Simulation summary

According to r2SCAN+rVV10, ZnIn2TeS3 (#10) has a cell volume (Z = 2) of 355.3 Å³ and a volume per atom of 25.38 Å³.